DFT results

* MgB2C2 in Cmce: derived from r²SCAN and from diffusion Monte Carlo on cohesion (with LDA's fixed nodes) cohesive energy per volume by diffusion Monte Carlo 0.630 eV/Å³